r2SCAN with HSE06 band edges run on cubic Ba₂InNbO₆ (Fm3̄m), substitutional nitrogen on the oxygen site (remark: further charges may be stable) finished: zero phonon line (electron capture at charge 0) = 3.31 eV, relaxation energy (electron capture at charge 0) = 1.20 eV, mean phonon energy (electron capture at charge 0) = 53 meV, lower bound on the Huang Rhys factor (electron capture at charge 0) = 22.8, classical barrier to nonradiative capture (electron capture at charge 0) = 0.92 eV, emission peak if radiative (electron capture at charge 0) = 2.11 eV